Calculated properties

[rev-vdW-DF2] trigonal HfPdIn (space group P31m, trigonal): density of states N(E) averaged over approximately EF ± 0.4 eV = 0.469 states/eV per atom